NaSr2AcTeSe3 (Pm); DFT-PBEsol; conventional cell volume: 248.1 Å³; number of atoms in the cell: 8
intermetallic La₂TaNb₃Rh₄ (C222); DFT-PBEsol; conventional cell volume (20 atoms): 409.6 Å³
TlRaO₂Br (Cmcm); r2SCAN+rVV10; conventional cell volume (20 atoms): 497.4 Å³
europium hafnium antimonide (EuHfSb₂) (R3̄m); r2SCAN+rVV10; conventional cell volume (hexagonal axes): 339.6 Å³; number of formula units Z: 3; volume per atom: 28.30 Å³
AgLiHgSiS₄ (I4̄); SevenNet-l3i5 (machine-learned potential); conventional cell volume: 354.9 Å³; number of atoms in the cell: 16
AlScGe2O7 (C2); DFT-PBEsol; conventional cell volume (Z = 2): 249.3 Å³
scandium gallium aluminum phosphide (Sc₃GaAl₃P₇) (R3m); DFT-HSE06; conventional cell volume (hexagonal axes, 42 atoms): 953.0 Å³
strontium gold phosphide (SrAuP) (P6̄m2); MS2; conventional cell volume (3 atoms): 69.74 Å³
ZrWSiN (R3m); DFT (LDA); conventional cell volume (hexagonal axes): 164.7 Å³; number of formula units Z: 3
rock-salt ZrN (Fm-3m); DFT-r2SCAN; conventional cell volume (Z = 4): 96.44 Å³; volume per atom: 12.05 Å³
copper gold oxide (Cu₃AuO₄) (P6̄m2); DFT-r2SCAN; conventional cell volume (Z = 1): 89.60 Å³
Na₈Mg₉Al₆SiP₁₆ (P1); DFT-r2SCAN; conventional cell volume: 831.2 Å³; number of formula units Z: 1
Pb2CdS2Se (P1); DFT-r2SCAN; conventional cell volume: 161.9 Å³; number of atoms in the cell: 6
SrCaIn₂Al₂Te₈ (P422); DFT-HSE06; conventional cell volume (14 atoms): 482.7 Å³
CdSc₄P₄S (R3m); PBE0; conventional cell volume (hexagonal axes): 774.6 Å³; number of atoms in the cell: 30
Cr8Ir (I4/mmm); DFT-PBEsol; conventional cell volume (Z = 2): 207.9 Å³; volume per atom: 11.55 Å³